Simulation summary

According to DFT-LDA, Mo4Te7Se (Cm, monoclinic) has a directional harmonic mean hole mass ⟨1/m_h*⟩⁻¹ of 1.701 mₑ. At the r2SCAN+SOC level, a neutral Pt vacancy (next to 8 Al and 2 Ir) in IrPt2CuAl8 (C222) (36-atom cell) shows a density of states N(E) averaged over approximately E_F ± 0.4 eV of 0.376 states/eV per atom. According to DFT (PBEsol), an yttrium atom occupying a molybdenum lattice site (site 2 of 2) in beta′-molybdic oxide (substituted fraction x = 1/8) has a maximum local spin moment of 0.566 μB. According to r2SCAN meta-GGA, Sm6Co2In (Immm, orthorhombic) has a n(Sm 5d) per atom summed over filled states of 2.2, an occupied Sm 5d band center relative to the Fermi level of -1.41 eV, a n(Co 3d) per atom summed over filled states of 7.9, an occupied Co 3d band center relative to the Fermi level of -1.72 eV, a n(In 5s) per atom summed over filled states of 1.2 and an occupied In 5s band center relative to the Fermi level of -5.63 eV. At the Eliashberg theory (on r2SCAN's linear response, with PBEsol's spin-orbit correction) level, Cu3SiTe4 (I-42m, tetragonal) shows an electronic heat capacity coefficient calculated with r2SCAN, after any correction for spin-orbit interaction of 12.83 mJ/(mol K²), a r2SCAN superconducting critical temperature from the anisotropic Eliashberg equations with any spin–orbit coupling (SOC) correction applied of 0.0 K, a λ of 0.26, a superconducting critical temperature T_c from the isotropic Eliashberg equations of 0.0 K, a r2SCAN λ⟨ω²⟩ with spin-orbit correction where applied of 81 meV² and a r2SCAN logarithmically averaged phonon energy ħω_log, with the spin-orbit coupling correction if any of 11.0 meV. At the HSE06 hybrid DFT level, a nitrogen interstitial defect in amorphous gallium-oxygen (40 at.% Ga and 60 at.% O) (site-averaged) (remark: this method failed its lab check; a learned potential made the glass) shows a (+/-) charge transition level above the VBM of 2.52 eV, a (+/-) charge transition level below the CBM of 1.23 eV, a (0/2-) charge transition level above the VBM of 2.99 eV, a (0/2-) charge transition level below the CBM of 0.76 eV, a (-/3-) charge transition level above the VBM of 2.90 eV and a (-/3-) charge transition level below the CBM of 0.85 eV. At the r2SCAN meta-GGA level, La2Pd3Zn2 (C2/m) shows a ħω_p (intraband, unscreened) of 3.41 eV, a smallest principal Drude plasma energy ħω_p of 2.89 eV, an energy of the lowest plasmon mode of 11.35 eV, a plasmonic FOM (−Re ε/Im ε) at 633 nm of 0.12, a solar absorptance of an opaque sample of 43 % and a daylight transmittance of a 10 nm film of 32 %. According to r2SCAN meta-GGA, paraelectric tin hypothiodiphosphate (at T = 300 K) has a force from third-order IFCs as % of that from second-order IFCs at classical thermal displacements of 17, a 4ph percentage of the scattering rate of heat-carrying modes of 24 and a wave-like tunneling share of κ_L in percent of 38. According to PET-MAD-S 1.6 (machine-learned potential), FrKCuAuTe2 (P3m1, trigonal) has a V/N of 33.5 A^3/atom. According to r2SCAN+rVV10, a-Nb0.71La0.29O2.21 (remark: a learned potential made the glass) has a phonon heat capacity C_v(500 K) in the harmonic approximation of 0.503 J g⁻¹ K⁻¹ and a phonon heat capacity C_v(600 K) in the harmonic approximation of 0.520 J g⁻¹ K⁻¹. At the r2SCAN+rVV10 level, Rb5PdO2I (P4/mmm, tetragonal) shows a ΔE_hull of 42 meV per atom, a cohesive energy of 2.86 eV per atom, a density of 3.96 g/cm³ and a formation energy with SOC of -1.104 eV per atom. At the HSE06+BSE level, PNO (Cc) (+3% biaxial strain in the (001) plane) shows a binding energy E_bind of the lowest momentum-direct exciton of 1.506 eV, an optical gap (lowest bright exciton) of 5.758 eV and an index of refraction at 589 nm (excitons included) of 1.858.